Calculated properties

BeZnTe₂ (space group Pmn2₁, orthorhombic), (010) surface, top layer ZnTe, then BeTe, from the bulk band edges | hybrid DFT (HSE06) | valence band maximum below the vacuum level: 5.5 eV
Cu2O (space group P43212), (100) surface, 3.7 Å film | DFT (r2SCAN) (remark: doubtful: a label or description may not fit the structure that was computed) | valence band maximum below the vacuum level: 5.2 eV [lab value: Cu2O (Pn-3m): surface ionisation energy 5.15 eV (photoemission threshold)]